First-principles data

DFT (r2SCAN) predicts that ScNbB4 (scandium niobium boride) (Immm, No. 71) has a width of hyperbolic range of 0.00 eV and a mean interband ε2 from 800 to 2500 nm of 37.
r2SCAN shifted to the HSE06 gap predicts that BaAg2SnS4 (I222) has a calculated onset above band gap of 1.40 eV, an onset of direct absorption at 10 per μm of 3.24 eV, a direct absorption at 589 nm of 0.12 per μm and an efficiency of an ideal solar cell 0.5 μm thick by direct absorption of 5.3 %.
r2SCAN + SOC gives negative charge carriers (e⁻) in InNbO4 (indium niobium oxide) (P2/c, No. 13) a Seebeck coefficient at 600 K (doping 1e+18 per cm³) of -760 μV/K, a Seebeck coefficient at 600 K (doping 1e+19 per cm³) of -562 μV/K, a Seebeck coefficient at 600 K (doping 1e+20 per cm³) of -364 μV/K and a Seebeck coefficient at 600 K (doping 1e+21 per cm³) of -176 μV/K.
DFT (r2SCAN) predicts that La3CuSiS7 (P63, No. 173) has a mean longitudinal polar phonon of 32 meV.
DFT (r2SCAN) predicts that intermetallic Y2RuGa6 (P-3m1, No. 164) has an interband ε2 (3 eV) of 21 and an interband ε2 (5 eV) of 10.
r2SCAN+rVV10 gives C28H34N8O8S2 (P-1) a formation energy of -0.26 eV per atom.
DFT (r2SCAN) gives intermetallic ScRuIn3 (Pm-3m, No. 221) (remark: metallic, and in good metals electrons carry most of the heat) a bulk over shear modulus of 2.40, a longitudinal sound speed of 4.49 km/s, a transverse sound speed of 2.32 km/s, a mean sound speed of 2.60 km/s, a Debye temperature of 286 K and a minimum lattice thermal conductivity of 0.69 W/(m K).
DFT (r2SCAN) gives intermetallic Pd2AuBi (P4/mmm, No. 123) a unscreened plasma energy of free electrons of 5.29 eV, a least unscreened plasma energy over polarisations of 5.14 eV, a plasmonic quality −ε1/ε2 at 633 nm of 0.22, a sunlight absorbed by an opaque piece of 36 %, a daylight through a 10 nm film of 19 % and a width of hyperbolic range of 0.00 eV.
r2SCAN+rVV10 predicts that Pd(O2)F2 (P-1, No. 2) has an exfoliation energy of 18.6 meV/Å², an exfoliation energy of 53 meV/atom, a layer ionisation energy of 7.73 eV, a layer electron affinity of 6.34 eV and a layer thickness between outermost nuclei of 2.72 Å.
r2SCAN+U predicts that Bi2CuFeO6 (bismuth copper iron oxide) (R3, No. 146) has a mean electron effective mass of 0.90 electron masses.
DFT (r2SCAN) gives Ti5Ga2P2 (titanium gallium phosphide) (Cmce, No. 64) a formation energy of -0.86 eV per atom.
DFT (PBEsol) gives cubic Li3Bi (Fm-3m) a density of 5.202 g/cm³, a mean distance to the nearest neighbour of 2.877 Å, a lattice constant a of 6.645 Å and a mean distance from Bi to its 8 nearest neighbours of 2.877 Å. In the lab, Li3Bi (Fm-3m) shows a density of 5.06 g/cm³ (Fm-3m) and a = 6.722 Å (Fe3Si type).